First-principles data

At the r2SCAN level, CrGa<sub>4</sub> [Im-3m] shows a S<sub>vib</sub> at 50 K of 14.0 J/(mol K), a S<sub>vib</sub> at 100 K of 50.5 J/(mol K), a S<sub>vib</sub> at 200 K of 113.5 J/(mol K), a S<sub>vib</sub> at 298 K of 157.5 J/(mol K), a S<sub>vib</sub> at 600 K of 241.0 J/(mol K) and a S<sub>vib</sub> at 1000 K of 304.0 J/(mol K).
According to r2SCAN+U+rVV10, Rb2MnCl4 [I4/mmm] has a S<sub>vib</sub> at 50 K of 51.1 J/(mol K), a S<sub>vib</sub> at 100 K of 126.7 J/(mol K), a S<sub>vib</sub> at 200 K of 230.3 J/(mol K), a S<sub>vib</sub> at 298 K of 296.8 J/(mol K), a S<sub>vib</sub> at 600 K of 416.5 J/(mol K) and a S<sub>vib</sub> at 1000 K of 504.7 J/(mol K).
At the r2SCAN+U level, MnTaO4 [P-1] shows a S<sub>vib</sub> at 50 K of 6.0 J/(mol K), a S<sub>vib</sub> at 100 K of 23.4 J/(mol K), a S<sub>vib</sub> at 200 K of 66.6 J/(mol K), a S<sub>vib</sub> at 298 K of 106.2 J/(mol K), a S<sub>vib</sub> at 600 K of 195.0 J/(mol K) and a S<sub>vib</sub> at 1000 K of 267.0 J/(mol K).
According to r2SCAN+U, ilmenite-type NiMnO3 [R-3] has a S<sub>vib</sub> at 50 K of 2.0 J/(mol K), a S<sub>vib</sub> at 100 K of 11.5 J/(mol K), a S<sub>vib</sub> at 200 K of 42.0 J/(mol K), a S<sub>vib</sub> at 298 K of 73.0 J/(mol K), a S<sub>vib</sub> at 600 K of 145.0 J/(mol K) and a S<sub>vib</sub> at 1000 K of 205.5 J/(mol K).
At the r2SCAN level, LiBaBS<sub>3</sub> [P2<sub>1</sub>/c] shows a S<sub>vib</sub> at 50 K of 21.6 J/(mol K), a S<sub>vib</sub> at 100 K of 60.6 J/(mol K), a S<sub>vib</sub> at 200 K of 124.2 J/(mol K), a S<sub>vib</sub> at 298 K of 171.0 J/(mol K), a S<sub>vib</sub> at 600 K of 264.6 J/(mol K) and a S<sub>vib</sub> at 1000 K of 338.4 J/(mol K).
According to r2SCAN+U, ilmenite CoTiO<sub>3</sub> has a S<sub>vib</sub> at 50 K of 3.0 J/(mol K), a S<sub>vib</sub> at 100 K of 16.0 J/(mol K), a S<sub>vib</sub> at 200 K of 52.5 J/(mol K), a S<sub>vib</sub> at 298 K of 86.0 J/(mol K), a S<sub>vib</sub> at 600 K of 161.0 J/(mol K) and a S<sub>vib</sub> at 1000 K of 221.5 J/(mol K). When it is measured, the standard entropy is 96.9 J/(mol K) (trigonal, 298 K).
According to r2SCAN, L21 Ni<sub>2</sub>TiGa has a S<sub>vib</sub> at 50 K of 11.2 J/(mol K), a S<sub>vib</sub> at 100 K of 40.8 J/(mol K), a S<sub>vib</sub> at 200 K of 92.8 J/(mol K), a S<sub>vib</sub> at 298 K of 128.8 J/(mol K), a S<sub>vib</sub> at 600 K of 196.0 J/(mol K) and a S<sub>vib</sub> at 1000 K of 246.4 J/(mol K).
At the r2SCAN+rVV10 level, Sc<sub>2</sub>Te<sub>3</sub> [P-31c] shows a S<sub>vib</sub> at 50 K of 27.5 J/(mol K), a S<sub>vib</sub> at 100 K of 76.5 J/(mol K), a S<sub>vib</sub> at 200 K of 148.5 J/(mol K), a S<sub>vib</sub> at 298 K of 195.5 J/(mol K), a S<sub>vib</sub> at 600 K of 280.5 J/(mol K) and a S<sub>vib</sub> at 1000 K of 344.0 J/(mol K).
According to r2SCAN, KSi<sub>2</sub>N<sub>3</sub> [Cmc2<sub>1</sub>] has a S<sub>vib</sub> at 50 K of 1.2 J/(mol K), a S<sub>vib</sub> at 100 K of 10.2 J/(mol K), a S<sub>vib</sub> at 200 K of 40.8 J/(mol K), a S<sub>vib</sub> at 298 K of 72.0 J/(mol K), a S<sub>vib</sub> at 600 K of 150.6 J/(mol K) and a S<sub>vib</sub> at 1000 K of 220.2 J/(mol K).
According to r2SCAN, PrPt<sub>3</sub>B [P4mm] has a S<sub>vib</sub> at 50 K of 24.0 J/(mol K), a S<sub>vib</sub> at 100 K of 70.0 J/(mol K), a S<sub>vib</sub> at 200 K of 135.5 J/(mol K), a S<sub>vib</sub> at 298 K of 179.5 J/(mol K), a S<sub>vib</sub> at 600 K of 262.5 J/(mol K) and a S<sub>vib</sub> at 1000 K of 325.0 J/(mol K).
According to r2SCAN, Cs<sub>3</sub>AsO<sub>4</sub> [Pnma] has a S<sub>vib</sub> at 50 K of 60.0 J/(mol K), a S<sub>vib</sub> at 100 K of 129.6 J/(mol K), a S<sub>vib</sub> at 200 K of 222.4 J/(mol K), a S<sub>vib</sub> at 298 K of 285.6 J/(mol K), a S<sub>vib</sub> at 600 K of 410.4 J/(mol K) and a S<sub>vib</sub> at 1000 K of 508.8 J/(mol K). As measured, Cs3AsO4 (phase not stated) has a standard entropy of 283.59 J/(mol K) (298.15 K).
At the r2SCAN+rVV10 level, K<sub>3</sub>SbSeS<sub>3</sub> [R3c] shows a S<sub>vib</sub> at 50 K of 49.6 J/(mol K), a S<sub>vib</sub> at 100 K of 123.2 J/(mol K), a S<sub>vib</sub> at 200 K of 232.8 J/(mol K), a S<sub>vib</sub> at 298 K of 305.6 J/(mol K), a S<sub>vib</sub> at 600 K of 440.8 J/(mol K) and a S<sub>vib</sub> at 1000 K of 541.6 J/(mol K).
According to r2SCAN+rVV10, ZnBr<sub>2</sub> [I4<sub>1</sub>/acd] has a S<sub>vib</sub> at 50 K of 26.7 J/(mol K), a S<sub>vib</sub> at 100 K of 58.5 J/(mol K), a S<sub>vib</sub> at 200 K of 102.0 J/(mol K), a S<sub>vib</sub> at 298 K of 130.2 J/(mol K), a S<sub>vib</sub> at 600 K of 181.5 J/(mol K) and a S<sub>vib</sub> at 1000 K of 219.6 J/(mol K). In experiments on ZnBr2 (I41/acd), the standard entropy is 33.1 cal/(mol K) (298 K).
At the r2SCAN level, Sc<sub>2</sub>Zr<sub>3</sub>Fe<sub>2</sub> [C2/m] shows a S<sub>vib</sub> at 50 K of 21.0 J/(mol K), a S<sub>vib</sub> at 100 K of 79.1 J/(mol K), a S<sub>vib</sub> at 200 K of 175.0 J/(mol K), a S<sub>vib</sub> at 298 K of 240.1 J/(mol K), a S<sub>vib</sub> at 600 K of 358.4 J/(mol K) and a S<sub>vib</sub> at 1000 K of 447.3 J/(mol K).
At the r2SCAN level, La<sub>2</sub>ScRhO<sub>6</sub> [P2<sub>1</sub>/c] shows a S<sub>vib</sub> at 50 K of 15 J/(mol K), a S<sub>vib</sub> at 100 K of 55 J/(mol K), a S<sub>vib</sub> at 200 K of 141 J/(mol K), a S<sub>vib</sub> at 298 K of 214 J/(mol K), a S<sub>vib</sub> at 600 K of 368 J/(mol K) and a S<sub>vib</sub> at 1000 K of 491 J/(mol K).
According to r2SCAN+rVV10, Cs<sub>3</sub>SbO<sub>3</sub> [P2<sub>1</sub>3] has a S<sub>vib</sub> at 50 K of 55.3 J/(mol K), a S<sub>vib</sub> at 100 K of 123.2 J/(mol K), a S<sub>vib</sub> at 200 K of 212.8 J/(mol K), a S<sub>vib</sub> at 298 K of 273.0 J/(mol K), a S<sub>vib</sub> at 600 K of 387.1 J/(mol K) and a S<sub>vib</sub> at 1000 K of 474.6 J/(mol K).
At the r2SCAN level, Cd<sub>4</sub>ZnO<sub>5</sub> [R3m] shows a S<sub>vib</sub> at 50 K of 44 J/(mol K), a S<sub>vib</sub> at 100 K of 106 J/(mol K), a S<sub>vib</sub> at 200 K of 207 J/(mol K), a S<sub>vib</sub> at 298 K of 285 J/(mol K), a S<sub>vib</sub> at 600 K of 444 J/(mol K) and a S<sub>vib</sub> at 1000 K of 567 J/(mol K).
At the r2SCAN level, SrLa<sub>2</sub>S<sub>2</sub>F<sub>4</sub> [I4/mmm] shows a S<sub>vib</sub> at 50 K of 18.9 J/(mol K), a S<sub>vib</sub> at 100 K of 74.7 J/(mol K), a S<sub>vib</sub> at 200 K of 181.8 J/(mol K), a S<sub>vib</sub> at 298 K of 261.0 J/(mol K), a S<sub>vib</sub> at 600 K of 410.4 J/(mol K) and a S<sub>vib</sub> at 1000 K of 522.9 J/(mol K).
According to r2SCAN, SmScO3 [Pnma] has a S<sub>vib</sub> at 50 K of 7.0 J/(mol K), a S<sub>vib</sub> at 100 K of 25.0 J/(mol K), a S<sub>vib</sub> at 200 K of 66.0 J/(mol K), a S<sub>vib</sub> at 298 K of 102.0 J/(mol K), a S<sub>vib</sub> at 600 K of 178.5 J/(mol K) and a S<sub>vib</sub> at 1000 K of 240.0 J/(mol K).
According to r2SCAN+rVV10, Cs2La2CeS6 [C2/m] has a S<sub>vib</sub> at 50 K of 67 J/(mol K), a S<sub>vib</sub> at 100 K of 165 J/(mol K), a S<sub>vib</sub> at 200 K of 317 J/(mol K), a S<sub>vib</sub> at 298 K of 418 J/(mol K), a S<sub>vib</sub> at 600 K of 604 J/(mol K) and a S<sub>vib</sub> at 1000 K of 742 J/(mol K).
According to r2SCAN+rVV10, HgCdSe<sub>2</sub> [P-4m2] has a S<sub>vib</sub> at 50 K of 46.8 J/(mol K), a S<sub>vib</sub> at 100 K of 91.2 J/(mol K), a S<sub>vib</sub> at 200 K of 150.8 J/(mol K), a S<sub>vib</sub> at 298 K of 188.8 J/(mol K), a S<sub>vib</sub> at 600 K of 257.6 J/(mol K) and a S<sub>vib</sub> at 1000 K of 308.4 J/(mol K).
At the r2SCAN level, Ag2Se [Pnma] shows a S<sub>vib</sub> at 50 K of 32.7 J/(mol K), a S<sub>vib</sub> at 100 K of 71.1 J/(mol K), a S<sub>vib</sub> at 200 K of 118.8 J/(mol K), a S<sub>vib</sub> at 298 K of 147.6 J/(mol K), a S<sub>vib</sub> at 600 K of 199.5 J/(mol K) and a S<sub>vib</sub> at 1000 K of 237.6 J/(mol K). As measured, Ag2Se (P212121) has a standard entropy of 150.71 J/(mol K) (298 K).
At the r2SCAN level, SrTi4(AsO4)6 [R-3] shows a S<sub>vib</sub> at 50 K of 56 J/(mol K), a S<sub>vib</sub> at 100 K of 178 J/(mol K), a S<sub>vib</sub> at 200 K of 438 J/(mol K), a S<sub>vib</sub> at 298 K of 662 J/(mol K), a S<sub>vib</sub> at 600 K of 1162 J/(mol K) and a S<sub>vib</sub> at 1000 K of 1578 J/(mol K).
According to r2SCAN, Sr<sub>5</sub>Cu<sub>2</sub>O<sub>8</sub> [I4/mmm] has a S<sub>vib</sub> at 50 K of 27 J/(mol K), a S<sub>vib</sub> at 100 K of 98 J/(mol K), a S<sub>vib</sub> at 200 K of 240 J/(mol K), a S<sub>vib</sub> at 298 K of 354 J/(mol K), a S<sub>vib</sub> at 600 K of 591 J/(mol K) and a S<sub>vib</sub> at 1000 K of 776 J/(mol K).